Simulation summary

[r2SCAN + SOC] Bi2B8O15 (space group P-1, triclinic), conduction electrons (remark: The electrons are so heavy that they may hop rather than move in bands, which the calculation assumes): maximum power factor per unit relaxation time (PF/τ) at 300 K = 1.8 ×10¹⁰ W/(m K² s), maximum power factor per unit relaxation time (PF/τ) at 600 K = 2.7 ×10¹⁰ W/(m K² s), maximum power factor per unit relaxation time (PF/τ) at 900 K = 3.2 ×10¹⁰ W/(m K² s)